Computed values

With r2SCAN+rVV10, we obtain for C6H6N2O2 (space group P21/c, #14) a nearest neighbours (H–N) of 1.02 Å, a nearest neighbours (C–H) of 1.08 Å, a nearest neighbours (C–O) of 1.25 Å, a nearest neighbours (C–N) of 1.32 Å and a nearest neighbours (C–C) of 1.37 Å. Calculations on Hf2Ir (space group Fd-3m) with r2SCAN yield a mean Bader charge (Hf) of 1.29 e and a mean Bader charge (Ir) of -2.59 e. With HSE06, we obtain for Zr2Al (space group P-62m) a lowest optical phonon at the zone centre (negative if imaginary) of 156.5 cm⁻¹. Calculations on Ti3La4O12 (space group R-3, #148) with PBEsol yield a static dielectric constant of 58.4.